{"compound": "La2WO6", "space_group": "C2/c, monoclinic", "experimental value": "La2WO6 (phase not stated): formation enthalpy = -2807 kJ/mol, or -3.233 eV/atom", "method": "r2SCAN", "formation energy per atom [eV/atom]": -3.28}